DFT results

* BaCaAuP (No. 216): r2SCAN meta-GGA formation energy -1.0 eV per atom
* Ag2WO4 (No. 34): HSE06+D3 formation energy -1.2 eV per atom [experiment: Ag2WO4 (phase not stated): formation enthalpy = -221.2 kcal/mol (298 K)]
* Mg2TeO5 (C2/c): MACE-MPA-0 (machine-learned potential) formation energy -2.1 eV per atom
* Ba4PoTe3 (No. 221): HSE06 hybrid DFT formation energy -2.0 eV per atom
* Sc2Ru3Pt (No. 166): DFT (PBEsol) formation energy -0.5 eV per atom
* KAg3S2 (No. 166): HSE06 hybrid DFT (remark: doubtful: it includes the strain energy of another functional's geometry) formation energy -0.3 eV per atom
* Ba4Te3 (I-43d): r2SCAN+rVV10 formation energy -1.7 eV per atom
* La4SnSe3 (No. 139): DFT (PBEsol) formation energy -1.7 eV per atom
* Sr-gehlenite (Sr2Al2SiO7) (No. 35): r2SCAN meta-GGA formation energy -3.3 eV per atom [experiment: Sr2Al2SiO7 (P-421m): formation enthalpy = -941.83 kcal/mol, or -3.4035 eV/atom (298 K)]
* CoPt3O6 (No. 11): r2SCAN meta-GGA formation energy -0.7 eV per atom
* HfZr3Pd2 (No. 99): HSE06 hybrid DFT formation energy -0.6 eV per atom
* Cs2Te (No. 225): PET-OMat-S+D3(BJ) (machine-learned potential) formation energy -1.0 eV per atom [experiment: Cs2Te (Pnma): formation enthalpy = -361.42 kJ/mol, or -1.2486 eV/atom (solution calorimetry)]
* ScFe (Fd-3m): r2SCAN meta-GGA formation energy -0.1 eV per atom
* MoCu3Ga3 (No. 166): r2SCAN meta-GGA formation energy 0.0 eV per atom
* Co3Si4 (C2/m): r2SCAN meta-GGA formation energy -0.2 eV per atom
* Na6PuO6 (R-3): r2SCAN+U formation energy -2.1 eV per atom